At the GGA-PBEsol level, PdPt2In3 [P-3m1, #164] shows a cell volume V (Z = 1) of 104.3 Å³.
At the PBEsol+D3(BJ) level, LuAlH5F [I4mm] shows a volume of the conventional unit cell of 215.2 Å³, a number of atoms in the cell of 16 and a volume per atom of 13.45 Å³.
At the r²SCAN level, In9B [Pmmn, #59] shows a volume of the conventional unit cell (80 atoms) of 1963 Å³ and a volume per atom of 24.54 Å³.
At the HSE level, Ni6CuAgAl4 [I4/mmm, #139] shows a unit cell volume of 288.9 Å³ and a number of atoms in the cell of 24.
At the r²SCAN level, Fe3PbSb2 [P-6m2, #187] shows a unit-cell volume (6 atoms) of 118.4 Å³.
At the HSE level, In2AlP3 [I-4m2, #119] shows a cell volume V of 285.7 Å³ and a number of atoms in the cell of 12.
At the optB88-vdW level, InGe6Te8 [R-3, #148] shows a cell volume (hexagonal axes, 45 atoms) of 1386 Å³.
At the r2SCAN+rVV10 level, GaAl2BC3 [P63/mmc] shows a unit cell volume of 161.8 Å³, a number of atoms in the cell of 14 and a volume per atom of 11.56 Å³.
At the rev-vdW-DF2 level, CsNaS [P63/mmc, #194] shows a volume of the unit cell of 190.4 Å³ and a number of atoms in the cell of 6.
At the r2SCAN+U level, KMnF3 [Cmcm, #63] shows a cell volume of 289.0 Å³ and a number of formula units Z of 4.
According to GGA-PBEsol, PtIr5Al6 [Cmmm, #65] has a unit cell volume (Z = 2) of 325.9 Å³.
At the HSE level, Ac5Ge8 [Fdd2] shows a unit cell volume of 2914 Å³, a number of formula units Z of 8 and a volume per atom of 28.02 Å³.
According to LDA, Au2InSn [I-4m2] has a unit-cell volume (Z = 2) of 159.1 Å³ and a volume per atom of 19.89 Å³.
According to r²SCAN, LiNbO3-type ZnSnO3 [R3c, #161] has a conventional cell volume (hexagonal axes) of 339.0 Å³ and a number of atoms in the cell of 30.
At the r²SCAN level, Co3NiIn12 [Amm2, #38] shows a volume of the conventional unit cell (32 atoms) of 661.0 Å³ and a volume per atom of 20.66 Å³.
According to r2SCAN+rVV10, Ag2AuAsSe4 [I-4] has a conventional cell volume (16 atoms) of 407.7 Å³ and a volume per atom of 25.48 Å³.
At the r2SCAN+rVV10 level, Zr2At3Br3 [P-62m, #189] shows a cell volume V (8 atoms) of 297.9 Å³.
At the GGA-PBEsol level, Ti2NiPd [Cmmm, #65] shows a volume of the conventional unit cell (8 atoms) of 111.7 Å³.
According to r²SCAN, Y6Fe [Pnma, #62] has a unit cell volume (Z = 4) of 856.2 Å³ and a volume per atom of 30.58 Å³.
At the r2SCAN+rVV10 level, HgCd2BeTe4 [P-42m, #111] shows a unit cell volume (8 atoms) of 239.6 Å³ and a volume per atom of 29.95 Å³.
According to GGA-PBEsol, cubic CaTiO3 has a unit-cell volume (Z = 1) of 57.01 Å³ and a volume per atom of 11.40 Å³.
At the GGA-PBEsol level, HfRh [Pm-3m, #221] shows a conventional cell volume (2 atoms) of 33.78 Å³ and a volume per atom of 16.89 Å³.
At the HSE level, TaAs [I41md, #109] shows a unit-cell volume of 137.5 Å³, a number of atoms in the cell of 8 and a volume per atom of 17.18 Å³.
At the r2SCAN+rVV10 level, YInGaN3 [Imm2, #44] shows a unit cell volume of 147.2 Å³ and a number of formula units Z of 2.
At the r2SCAN+rVV10 level, Bi4TeS5 [Cm] shows a unit-cell volume of 557.0 Å³ and a number of formula units Z of 2.
According to PET-OMAD-S (machine-learned potential), rock-salt WC has a unit cell volume (8 atoms) of 82.24 Å³.
At the r²SCAN level, HfNbOs2 [Fm-3m, #225] shows a conventional cell volume of 263.7 Å³ and a number of atoms in the cell of 16.
At the r2SCAN+rVV10 level, ScAl3N4 [Cm, #8] shows a volume of the unit cell of 180.8 Å³ and a number of formula units Z of 2.
According to r²SCAN, LaPdIn [Pnma] has a unit cell volume of 289.6 Å³ and a number of atoms in the cell of 12.
According to r2SCAN+rVV10, NbSe [Pnma, #62] has a unit cell volume of 689.6 Å³, a number of atoms in the cell of 32 and a volume per atom of 21.55 Å³.
According to r²SCAN, Ta2TeSe3 [P63/mmc] has a unit cell volume of 596.4 Å³, a number of formula units Z of 4 and a volume per atom of 24.85 Å³.
At the MACE-MPA-0 (machine-learned potential) level, BaLaNSe [Pca21, #29] shows a unit cell volume (16 atoms) of 487.7 Å³ and a volume per atom of 30.48 Å³.